formula; space group; functional; result
HfSi2; Fddd; PET-OMat-S (machine-learned potential); "volume of the conventional unit cell 390.5 Å³; number of atoms in the cell 24; volume per atom 16.27 Å³"
Ag2Cu2TiS4; I-42m; PET-OMat-S (machine-learned potential); "unit cell volume 363.0 Å³; number of atoms in the cell 18; volume per atom 20.16 Å³"